Computed values

With r2SCAN, we obtain for KHf2PbO6 [C2/c] a mean distance from the Hf site to its 4 nearest neighbours of 1.991 Å.